DFT results

Ta11SeS4 in C2/m, treated as non-magnetic by r2SCAN+rVV10 -> volume 17 Å³/atom